Computed values

r2SCAN+D4 run on orthorhombic Mo3N2S6 [#38] finished: unit-cell volume = 502.5 Å³, number of formula units Z = 2, volume per atom = 22.84 Å³
r2SCAN run on monoclinic Hg2OTe [#8] finished: unit-cell volume (16 atoms) = 394.8 Å³
HSE06 run on rhombohedral ScSiTe3 [#148] finished: unit cell volume (hexagonal axes) = 995.4 Å³, number of atoms in the cell = 30
r2SCAN+rVV10 run on ScZrNi4Ga2 [P-6m2] finished: unit cell volume (Z = 1) = 113.4 Å³
HISS run on orthorhombic LaIr2B2N [#69] finished: volume of the unit cell (Z = 4) = 301.0 Å³
MACE-MPA-0+D3(BJ) (machine-learned potential) run on cubic Xe (xenon) [#225] finished: conventional cell volume = 266.9 Å³, number of atoms in the cell = 4
HSE06 run on Mg2YSbO6 [R3] finished: volume of the unit cell (hexagonal axes) = 349.1 Å³, number of formula units Z = 3
HSE06+D3 run on triclinic C4H5N3O2 [#1] finished: volume of the conventional unit cell = 133.9 Å³, number of atoms in the cell = 14, volume per atom = 9.566 Å³
HSE06 run on tetragonal CaMgF4 [#109] finished: unit cell volume = 322.5 Å³, number of atoms in the cell = 24
PET-OMAD-S (machine-learned potential) run on BaAgZnIn [R3m] finished: unit-cell volume (hexagonal axes, 12 atoms) = 327.8 Å³, volume per atom = 27.31 Å³
PET-MAD-S 1.6+D3(BJ) (machine-learned potential) run on rhombohedral Ru4Ge3Si [#146] finished: unit cell volume (hexagonal axes) = 332.3 Å³, number of formula units Z = 3, volume per atom = 13.85 Å³
r2SCAN run on trigonal BaCuSeO6 [#149] finished: volume of the conventional unit cell (9 atoms) = 123.7 Å³, volume per atom = 13.74 Å³
r2SCAN run on monoclinic MgCd2Zn3Se6 [#8] finished: conventional cell volume (Z = 2) = 606.6 Å³
PBEsol run on triclinic Mg4Ge4Te3SSe4 [#1] finished: unit cell volume = 366.2 Å³, number of formula units Z = 1, volume per atom = 22.89 Å³
PET-MAD-S 1.6 (machine-learned potential) run on rhombohedral CsSrF3 (cesium strontium fluoride) [#167] finished: unit cell volume (hexagonal axes) = 645.6 Å³, number of atoms in the cell = 30, volume per atom = 21.52 Å³
HSE06 run on tetragonal SrNi2Sn2 [#139] finished: unit-cell volume = 215.7 Å³, number of formula units Z = 2